First-principles data

ScNpTiO₆ (P4₂nm) by DFT-r2SCAN -> magnetisation 0.21 T